{"compound": "PdTaNbTe6", "space_group": "Cm", "method": "rVV10", "volume of the unit cell [Å³]": 510.3, "number of formula units Z": 2}
{"compound": "iridium (Ir)", "method": "GFN1-xTB (tight binding)", "volume of the unit cell (4 atoms) [Å³]": 60.99}
{"compound": "BiBa₃O", "space_group": "R3̄m", "method": "r2SCAN meta-GGA", "volume of the unit cell (hexagonal axes) [Å³]": 483.9, "number of formula units Z": 3}
{"compound": "NbCo2Pt", "space_group": "P4/mmm", "method": "r²SCAN+rVV10", "volume of the unit cell [Å³]": 52.20, "number of formula units Z": 1}
{"compound": "NpTl₃Sb₃Se₈", "space_group": "R3̄m", "method": "r²SCAN+rVV10", "volume of the unit cell (hexagonal axes, Z = 3) [Å³]": 1345, "volume per atom [Å³]": 29.89}
{"compound": "Si₂SeS₃", "space_group": "P2₁", "method": "HSE06+D3", "volume of the unit cell [Å³]": 300.4, "number of formula units Z": 2}
{"compound": "PdCuSn8", "space_group": "C222", "method": "PET-OMat-S (machine-learned potential)", "volume of the unit cell (20 atoms) [Å³]": 499.3}
{"compound": "SnSiGe₂", "space_group": "P3m1", "method": "GFN1-xTB (tight binding)", "volume of the unit cell [Å³]": 305.8, "number of formula units Z": 3}
{"compound": "Ti₆Al₆Mg₁₁O₃₂", "space_group": "R3̄m", "method": "HSE06 hybrid DFT", "volume of the unit cell (hexagonal axes, Z = 3) [Å³]": 1701, "volume per atom [Å³]": 10.31}
{"compound": "RhAl3", "space_group": "P63/mmc", "method": "GGA-PBEsol", "volume of the unit cell [Å³]": 121.0, "number of atoms in the cell": 8}
{"compound": "MgAl₁₅Hf₇O₄₀P", "space_group": "Pm", "method": "r²SCAN0", "volume of the unit cell [Å³]": 702.7, "number of formula units Z": 1}
{"compound": "SnSrF₆", "space_group": "R3̄", "method": "r2SCAN meta-GGA", "volume of the unit cell (hexagonal axes) [Å³]": 316.1, "number of atoms in the cell": 24, "volume per atom [Å³]": 13.17}
{"compound": "GaAl₃Se₄", "space_group": "I4̄2m", "method": "r2SCAN meta-GGA", "volume of the unit cell [Å³]": 380.5, "number of formula units Z": 2}
{"compound": "Ba2Zn2P2O", "space_group": "C2/m", "method": "r2SCAN meta-GGA", "volume of the unit cell [Å³]": 301.0, "number of formula units Z": 2}
{"compound": "MnZnCdTe₃", "space_group": "Imm2", "method": "r²SCAN+rVV10", "volume of the unit cell (Z = 2) [Å³]": 373.1}
{"compound": "SnTiAg₂O₆", "space_group": "Cmmm", "method": "r²SCAN+rVV10", "volume of the unit cell (20 atoms) [Å³]": 246.4}
{"compound": "rock-salt ZnO", "space_group": "Fm-3m", "method": "PBE+D3", "volume of the unit cell [Å³]": 79.79, "number of formula units Z": 4}
{"compound": "Y₁₆C₇SbS₈", "space_group": "P1̄", "method": "HSE06 hybrid DFT", "volume of the unit cell (32 atoms) [Å³]": 630.1, "volume per atom [Å³]": 19.69}
{"compound": "HgMg₄STe₄", "space_group": "R3m", "method": "r2SCAN meta-GGA", "volume of the unit cell (hexagonal axes) [Å³]": 952.7, "number of formula units Z": 3}
{"compound": "Ni₂RhCa₂", "space_group": "Immm", "method": "r2SCAN meta-GGA", "volume of the unit cell (10 atoms) [Å³]": 183.2}
{"compound": "SrBaTl₂F₆", "space_group": "P4mm", "method": "HSE06 hybrid DFT", "volume of the unit cell [Å³]": 215.8, "number of formula units Z": 1, "volume per atom [Å³]": 21.58}
{"compound": "La3LuBiSb3", "space_group": "Amm2", "method": "r2SCAN meta-GGA", "volume of the unit cell [Å³]": 542.2, "number of formula units Z": 2}
{"compound": "ZnHg₂S₃", "space_group": "Cmc2₁", "method": "r²SCAN+rVV10", "volume of the unit cell (Z = 4) [Å³]": 558.2, "volume per atom [Å³]": 23.26}
{"compound": "TaW₂TiSi₄", "space_group": "Pmm2", "method": "PET-MAD-S 1.6 (machine-learned potential)", "remark": "doubtful: it relaxed to a cell whose proportions differ from the given one's by over 8%", "volume of the unit cell (8 atoms) [Å³]": 123.5}